DFT results

formula; symmetry; method; remark; net magnetic moment [μB/formula unit]
Ba2 La1 O6 Ru1; R-3; HSE06@PBE; other calculations of this phase find no net moment; 3.0